With DFT (r2SCAN), we obtain for the (Mg_{Al}–F_{O}) defect complex in sapphire (Al2O3) a binding energy (positive if they attract) (F_O(+1) + Mg_Al(-1) → F_O–Mg_Al(0)) of 0.79 eV and a binding energy (positive if they attract) (F_O(-1) + Mg_Al(-1) → F_O–Mg_Al(-2)) of -0.10 eV.